PBEsol predicts that AlPdRhZr [F-43m] has a unit cell volume (Z = 4) of 253.4 Å³.
r2SCAN+rVV10 gives LiHo(CN2)2 [C2/m] a unit cell volume (Z = 2) of 198.1 Å³.
HSE06 predicts that BaGa2O6Pb [R-3] has a volume of the conventional unit cell (hexagonal axes, 30 atoms) of 463.9 Å³ and a volume per atom of 15.46 Å³.
PBEsol predicts that AlInSb2 [P4/mmm] has a volume of the conventional unit cell of 101.7 Å³ and a number of formula units Z of 1.
r2SCAN gives CdTe4Zn3 [Pmm2] a unit-cell volume of 241.0 Å³ and a number of formula units Z of 1.
HSE06 gives Ag2KO4P [I-42m] a conventional cell volume of 236.6 Å³ and a number of formula units Z of 2.
r2SCAN predicts that InMgPd2 [P4/mmm] has a cell volume V (4 atoms) of 66.44 Å³.
rVV10 predicts that C6H4F4I2N2 [P-1] has a unit cell volume of 258.3 Å³, a number of formula units Z of 1 and a volume per atom of 14.35 Å³.
PBEsol gives Li2Ga2TaVS8 [C2/m] a unit-cell volume of 522.3 Å³ and a number of atoms in the cell of 28.
HSE06 predicts that Cr5W3 [P4/mmm] has a unit cell volume (8 atoms) of 104.0 Å³.
r2SCAN predicts that Ag2Al9Cu [P4/mmm] has a cell volume (12 atoms) of 190.1 Å³ and a volume per atom of 15.84 Å³.
r2SCAN gives BaMo2O6 [P-1] a unit cell volume (54 atoms) of 800.8 Å³.